Computed values

Within r²SCAN+rVV10, β-PdZn in P4/mmm, #123 is found to have a net moment per formula unit of 0.00 μB.
strontium aluminum oxide (SrAl₂O₄) in P6₃, #173 was studied in r2SCAN meta-GGA, where its magnetic moment equals 0.00 μB per formula unit.
Within r2SCAN meta-GGA, Be₄Ge₅As₆Po in F4̄3m, #216 is found to have a net magnetic moment of 0.00 μB per formula unit.
GeS₃ in C222₁, #20 was studied in r²SCAN+rVV10, where its magnetic moment per formula unit equals 0.00 μB.
ScVO3 in R-3 was studied in DFT-LDA (remark: other calculations of this phase find no net moment), where its magnetic moment equals 2.0 μB/formula unit.
Within r²SCAN+rVV10, (CO₂)(TeF₆) in P1̄, #2 is found to have a net magnetic moment of 0.00 μB/formula unit.
Within r²SCAN+U, Ge₂O in Immm, #71 is found to have a total magnetic moment of 0.00 μB per formula unit.
Within DFT (PBE), PtAgCuNi in Pmmm (remark: doubtful) is found to have a magnetic moment per formula unit of 0.29 μB.
platinum rhodium fluoride (PtRhF₆) in P1̄, #2 was studied in r2SCAN meta-GGA, where its total spin moment equals 0.00 μB/formula unit.
nickel tantalum oxide (NiTa₂O₆) in P4₂/mnm, #136 was studied in optB88-vdW (remark: other calculations of this phase find no net moment), where its magnetic moment per formula unit equals 2.00 μB.
Within DFT-LDA, intermetallic Ni₂CuAg in F4̄3m, #216 is found to have a magnetic moment of 0.24 μB/formula unit.
Within r2SCAN meta-GGA, chromium arsenide (CrAs₃) in Im3̄, #204 is found to have a total magnetic moment of 2.98 μB/formula unit.
sodium rhodium uranium selenide (Na₃Rh₂USe₆) in C2/m, #12 was studied in r2SCAN meta-GGA, where its total spin moment per formula unit equals 0.00 μB.
intermetallic FrHg₂ in Imma, #74 was studied in r2SCAN meta-GGA, where its net moment per formula unit equals 0.00 μB.
MgHAsO4 in P2/c was studied in r²SCAN+D3, where its net magnetic moment equals 0.00 μB per formula unit.
intermetallic Co₂Pd₂Fe in I4mm, #107 was studied in r²SCAN+SOC (remark: another spin order may be lower), where its magnetic moment per formula unit equals 7.31 μB.
Within r2SCAN meta-GGA, SnSi9 in I-4 is found to have a magnetic moment of 0.00 μB per formula unit.
intermetallic LiPd in R3̄m, #166 was studied in r2SCAN meta-GGA, where its magnetic moment per formula unit equals 0.00 μB.
Within r²SCAN+rVV10, Al₂SiS in I4̄2d, #122 is found to have a magnetic moment of 0.00 μB per formula unit.
Within DFT (PBEsol), Mn₄Ir₂Co₄NiPdGa₄ in I4̄2m, #121 (remark: another spin order may be lower) is found to have a total magnetic moment per formula unit of 17.96 Bohr magnetons.
Within r2SCAN meta-GGA, titanium manganese nitride (Ti₅Mn₃N) in P4/mmm, #123 (remark: the magnetic order is undecided) is found to have a total magnetic moment per formula unit of 0.00 Bohr magnetons.
magnesium manganese phosphide (MgMn₂P₂) in P2₁/m, #11 was studied in r²SCAN+rVV10, where its magnetic moment equals 0.00 μB per formula unit.
intermetallic Co₂PdZn₈ in Immm, #71 was studied in r2SCAN meta-GGA, where its magnetic moment equals 0.00 μB per formula unit.
Within r²SCANh, stannite Cu₂CoSnS₄ (remark: in its own antiferromagnetic order) is found to have a total magnetic moment of 0.00 μB/formula unit.
CsCl-type SmTl was studied in r2SCAN meta-GGA (remark: 4f moments left out), where its net moment equals 0.00 μB/formula unit.
Within HSE06 hybrid DFT, lanthanum iron oxide (LaFeO₃) in R3̄c, #167 (remark: other calculations of this phase find no net moment) is found to have a total magnetic moment per formula unit of 4.98 μB.
Within r2SCAN meta-GGA, tetragonal PbTiO₃ in P4mm, #99 is found to have a net magnetic moment of 0.00 μB/formula unit.
Within PBE+U, cesium manganese vanadium oxide (Cs₂MnV₄O₁₃) in I4mm, #107 (remark: another spin order may be lower) is found to have a total spin moment of 3.0 μB/formula unit.
Within r2SCAN meta-GGA, TaMn7Ni8As8 in Pmm2 is found to have a total magnetic moment of 30.0 μB per formula unit.
lithium iron oxide (Li₃Fe₂O₈) in C2, #5 was studied in DFT (PBE), where its total spin moment equals 3.00 μB/formula unit.
MgPd3P2 in C2/m was studied in r2SCAN meta-GGA, where its net magnetic moment equals 0.00 μB per formula unit.
magnesium tantalum nitride (Mg₂TaN₃) in Cmc2₁, #36 was studied in r²SCANh, where its magnetic moment equals 0.00 μB per formula unit.